With r²SCAN, we obtain for SnCdRb₂O₄ in I4̄, no. 82 a per-atom electron population of the occupied Sn(5p) states of 1.0, an occupied Sn 5p band centre relative to the VBM of -2.48 eV, a per-atom electron population of the occupied O(2p) states of 5.2 and an occupied O 2p band centre relative to the VBM of -1.35 eV.
Calculations on Ga₂PdY₅ in Pbam, no. 55 with r²SCAN yield a per-atom electron population of the occupied Ga(4p) states of 2.6 and a Ga 4p-band center vs. E_F (occupied states) of -1.42 eV.
With r²SCAN, we obtain for In₂Pd₂Ti in Pmmn, no. 59 a per-atom electron population of the occupied In(5p) states of 2.2 and an In 5p-band center vs. E_F (occupied states) of -2.88 eV.
With r²SCAN, we obtain for In₁₂La₃Ca in P4/mmm, no. 123 a per-atom electron population of the occupied In(5p) states of 1.9 and an In 5p-band center vs. E_F (occupied states) of -2.54 eV.